[HSE03] In3 Sn2 (No. 164): D(E) averaged from about 0.2 eV below to about 0.2 eV above EF = 0.484 states/eV per atom